compound & space group & method & result \\
\hline
AgGaS2 & C2/m & DFT-r2SCAN & unit-cell volume (8 atoms) 163.1 Å³ \\
AgI & F-43m & GFN1-xTB (tight binding) & unit-cell volume (8 atoms) 287.7 Å³ \\
TiB$_{3}$O$_{6}$ & C2/c, No. 15 & DFT-r2SCAN & unit-cell volume 351.6 Å³; number of atoms in the cell 40 \\
GeSnS$_{4}$ & I$\bar{4}$, No. 82 & MACE-MPA-0 (machine-learned potential) & unit-cell volume 327.4 Å³; number of formula units Z 2; volume per atom 27.28 Å³ \\
wurtzite MgTe & P63mc & DFT-PBE & unit-cell volume 137.9 Å³; number of atoms in the cell 4; volume per atom 34.48 Å³ \\
Sr$_{2}$MgGe$_{2}$ & Cmcm, No. 63 & DFT-r2SCAN & unit-cell volume (Z = 4) 547.8 Å³ \\
tetragonal TlS & I4/mcm & DFT-PBEsol & unit-cell volume (16 atoms) 405.0 Å³ \\
CdC2O2N2H6I2 & P-1 & r2SCAN+rVV10 & unit-cell volume (Z = 1) 225.2 Å³ \\
TiNb$_{2}$ & P6$_{3}$/mmc, No. 194 & PET-OMat-S (machine-learned potential) & unit-cell volume 227.1 Å³; number of atoms in the cell 12 \\
RuWO$_{4}$ & I4$_{1}$md, No. 109 & DFT-r2SCAN & unit-cell volume (24 atoms) 263.9 Å³; volume per atom 10.99 Å³ \\
Pb$_{6}$HgSTe$_{6}$ & R3m, No. 160 & DFT-r2SCAN & unit-cell volume (hexagonal axes) 1371 Å³; number of atoms in the cell 42; volume per atom 32.64 Å³ \\
δ-titanium nitride & - & GFN1-xTB (tight binding) & unit-cell volume (8 atoms) 73.50 Å³; volume per atom 9.187 Å³ \\
Pt$_{2}$PdZn$_{4}$ & I4/mmm, No. 139 & DFT-r2SCAN & unit-cell volume (Z = 2) 216.1 Å³ \\
W$_{2}$Nb$_{3}$ & Fmmm, No. 69 & PET-OMAD-S (machine-learned potential) & unit-cell volume (20 atoms) 335.0 Å³ \\
Ag3FeCl6 & P21/c & r2SCAN+rVV10 & unit-cell volume 411.0 Å³; number of atoms in the cell 20 \\
W3Mo & Cmmm & DFT-PBEsol & unit-cell volume 125.1 Å³; number of formula units Z 2; volume per atom 15.63 Å³ \\
Fr$_{2}$NaMo$_{3}$F$_{12}$ & R$\bar{3}$m, No. 166 & r2SCAN+U & unit-cell volume (hexagonal axes) 997.9 Å³; number of formula units Z 3; volume per atom 18.48 Å³ \\
Au$_{2}$PbGa$_{2}$ & P6$_{3}$/mmc, No. 194 & DFT (LDA) & unit-cell volume 206.2 Å³; number of atoms in the cell 10 \\
La$_{2}$Ir$_{3}$Pd$_{2}$B$_{4}$ & Fmmm, No. 69 & DFT-r2SCAN & unit-cell volume (44 atoms) 647.2 Å³ \\
Mg$_{2}$CdO$_{3}$ & P$\bar{3}$m1, No. 164 & DFT-HSE06 & unit-cell volume (Z = 1) 63.18 Å³ \\
lithium indium oxide & I4$_{1}$/amd, No. 141 & PBE0 & unit-cell volume (Z = 4) 174.6 Å³ \\
Ta2C & I4/mcm & DFT-r2SCAN & unit-cell volume 155.7 Å³; number of atoms in the cell 12 \\
Li$_{3}$Pm$_{2}$YS$_{6}$ & C2/m, No. 12 & DFT-r2SCAN & unit-cell volume (Z = 2) 512.9 Å³ \\
AgSn$_{3}$P$_{4}$ & Pm$\bar{3}$m, No. 221 & DFT-r2SCAN & unit-cell volume 162.6 Å³; number of formula units Z 1 \\
WCo & R$\bar{3}$m, No. 166 & DFT-PBEsol & unit-cell volume (hexagonal axes, 6 atoms) 78.84 Å³; volume per atom 13.14 Å³ \\
InAl4NAs4 & R3m & GFN1-xTB (tight binding) & unit-cell volume (hexagonal axes, 30 atoms) 621.0 Å³; volume per atom 20.70 Å³ \\
lithium monoboride & P6$_{3}$/mmc, No. 194 & r2SCAN+SOC & unit-cell volume 43.12 Å³; number of atoms in the cell 4 \\
Ga$_{2}$ZnO$_{4}$ & R3m, No. 160 & MACE-MPA-0 (machine-learned potential) & unit-cell volume (hexagonal axes) 233.5 Å³; number of atoms in the cell 21; volume per atom 11.12 Å³ \\
TaNbC$_{2}$ & P$\bar{6}$m2, No. 187 & DFT-r2SCAN & unit-cell volume 46.29 Å³; number of formula units Z 1 \\
copper(I) fluoride & P3$_{1}$21, No. 152 & r2SCAN+D4 & unit-cell volume (Z = 3) 71.04 Å³ \\
Fe$_{2}$Pd$_{8}$Ru & C2/m, No. 12 & DFT-PBEsol & unit-cell volume (Z = 2) 308.3 Å³ \\
FeHfTe$_{2}$ & P3m1, No. 156 & DFT-r2SCAN & unit-cell volume (4 atoms) 111.4 Å³; volume per atom 27.85 Å³ \\